Computed values

hybrid DFT (HSE06) predicts that NiAsO2 (R-3m) has a sizes of the largest moments within atomic spheres (Ni) of 1.65 μB.
hybrid DFT (HSE06) gives LaFePoO6 (P-31c) a sizes of the largest moments within atomic spheres (Fe) of 4.06 μB.
hybrid DFT (HSE06) gives VHgBr₂ (P2/c, No. 13) a sizes of the largest moments within atomic spheres (V) of 2.56 μB.
hybrid DFT (HSE06) gives Fe₂YbP₂ (I4/mmm, No. 139) a sizes of the largest moments within atomic spheres (Fe) of 2.10 μB.
hybrid DFT (HSE06) predicts that AlCa₂O₄ (I4/mmm, No. 139) has a sizes of the largest moments within atomic spheres (O) of 0.27 μB.
hybrid DFT (HSE06) predicts that Na3CrSiO4(CO3) (P21/m) has a sizes of the largest moments within atomic spheres (Cr) of 2.41 μB.
hybrid DFT (HSE06) gives VAmLiF₆ (P3̄1c, No. 163) a sizes of the largest moments within atomic spheres (Am) of 5.55 μB and a sizes of the largest moments within atomic spheres (V) of 2.17 μB.
hybrid DFT (HSE06) predicts that CoNb2(P2O7)3 (P21/c) has a sizes of the largest moments within atomic spheres (Co) of 2.65 μB.
hybrid DFT (HSE06) predicts that RuPdMnO₆ (C2/c, No. 15) has a sizes of the largest moments within atomic spheres (Mn) of 3.34 μB, a sizes of the largest moments within atomic spheres (Ru) of 1.50 μB and a sizes of the largest moments within atomic spheres (O) of 0.17 μB.
hybrid DFT (HSE06) predicts that TcLa₇Br₁₂ (R3̄, No. 148) has a sizes of the largest moments within atomic spheres (Tc) of 0.24 μB and a sizes of the largest moments within atomic spheres (La) of 0.20 μB.
hybrid DFT (HSE06) predicts that AgMgPdF6 (C2/c) has a sizes of the largest moments within atomic spheres (Pd) of 0.63 μB and a sizes of the largest moments within atomic spheres (F) of 0.11 μB.
hybrid DFT (HSE06) gives ordered Cs₀.₅Rb₀.₅CoCl₄ (P1̄, No. 2) a sizes of the largest moments within atomic spheres (Co) of 2.93 μB and a sizes of the largest moments within atomic spheres (Cl) of 0.17 μB.
hybrid DFT (HSE06) predicts that RhCu₆F₁₂ (R3̄, No. 148) has a sizes of the largest moments within atomic spheres (Cu) of 0.44 μB.
hybrid DFT (HSE06) predicts that WCs₂BrF₆ (C2/m, No. 12) has a sizes of the largest moments within atomic spheres (W) of 0.44 μB.
hybrid DFT (HSE06) gives platinum hexafluoride (Pnma, No. 62) a sizes of the largest moments within atomic spheres (Pt) of 0.74 μB and a sizes of the largest moments within atomic spheres (F) of 0.16 μB.
hybrid DFT (HSE06) gives MnRbP₂O₇ (P2₁/c, No. 14) a sizes of the largest moments within atomic spheres (Mn) of 3.37 μB.
hybrid DFT (HSE06) predicts that VBr3 (P-1) has a sizes of the largest moments within atomic spheres (V) of 1.84 μB.
hybrid DFT (HSE06) predicts that U₃Tl₂SbO₁₂ (C2/m, No. 12) has a sizes of the largest moments within atomic spheres (U) of 0.87 μB.
hybrid DFT (HSE06) predicts that Rb2Rh3S4 (Fmmm) has a sizes of the largest moments within atomic spheres (Rh) of 0.73 μB and a sizes of the largest moments within atomic spheres (S) of 0.12 μB.
hybrid DFT (HSE06) gives CuZnFe4O8 (R3m) a sizes of the largest moments within atomic spheres (Fe) of 4.01 μB, a sizes of the largest moments within atomic spheres (Cu) of 0.77 μB and a sizes of the largest moments within atomic spheres (O) of 0.32 μB.
hybrid DFT (HSE06) gives VNpRbO₆ (C2, No. 5) a sizes of the largest moments within atomic spheres (Np) of 0.81 μB.
hybrid DFT (HSE06) gives Ti₄GaS₈ (F4̄3m, No. 216) a sizes of the largest moments within atomic spheres (Ti) of 0.62 μB.
hybrid DFT (HSE06) gives O3-type sodium titanium disulfide a sizes of the largest moments within atomic spheres (Ti) of 0.81 μB.
hybrid DFT (HSE06) gives Cs2TlRuCl6 (Fm-3m) a sizes of the largest moments within atomic spheres (Ru) of 0.77 μB.